Formula; Space group; Theory; Result
TiHf2Hg; P4/mmm, No. 123; PBEsol+DMFT; γ 10.404 mJ/(mol K²)
full-Heusler SnHfCo2; -; r²SCAN; "constant-volume heat capacity at 50 K 24.0 J/(mol K); constant-volume heat capacity at 100 K 63.2 J/(mol K); constant-volume heat capacity at 200 K 88.0 J/(mol K); constant-volume heat capacity at 298 K 94.4 J/(mol K); constant-volume heat capacity at 600 K 98.4 J/(mol K); constant-volume heat capacity at 1000 K 99.2 J/(mol K)"
V5Si3N; P6_3/mcm, No. 193; r2SCAN, harmonic; "ratio of the frequencies just above and just below the lowest phonon gap in r2SCAN (1 for a gapless spectrum) 1.06; zero-point energy (ZPE) calculated with r2SCAN 59.1 meV per atom; r2SCAN vibrational entropy at 298 K 169.2 J/(mol K)"
Zn3Pd7; C2/m, No. 12; r²SCAN; "energy above hull (E_hull) 20 meV per atom; E_coh 3.72 eV per atom; density of states at the Fermi level 0.40 per eV per atom; band value of the electronic specific heat coefficient 9.3 mJ/(mol K²); mass density 10.82 g cm⁻³"